Calculated properties

| formula | space group | theory | calculated band gap [eV] |
|---|---|---|---|
| C13H16N4O2 | P21212 | r2SCAN+rVV10 | 3.89 |